W5Sb4 [I4/m] by GGA-PBEsol => unit cell volume 369.5 Å³, number of atoms in the cell 18, volume per atom 20.53 Å³
GeO4Sn [Pmmm] by HISS => volume of the conventional unit cell 125.7 Å³, number of formula units Z 2
Zn2Cd2OTe3 [C2] by GGA-PBEsol => cell volume V (Z = 2) 405.8 Å³
Al2As3Ga3P2 [Cm] by GGA-PBEsol => unit cell volume (20 atoms) 434.6 Å³, volume per atom 21.73 Å³
BaCuO2SeSr [I4/mmm] by HSE06 hybrid DFT => cell volume 455.5 Å³, number of formula units Z 4
GaAl2As3 [P63mc] by r2SCAN meta-GGA => volume of the conventional unit cell (Z = 2) 274.2 Å³, volume per atom 22.85 Å³
BaAuGa2 [Cmcm] by PET-OMAD-S (machine-learned potential) => volume of the unit cell 381.0 Å³, number of atoms in the cell 16
I2PtTeY3 [R3m] by optB86b-vdW => unit cell volume (hexagonal axes) 638.4 Å³, number of atoms in the cell 21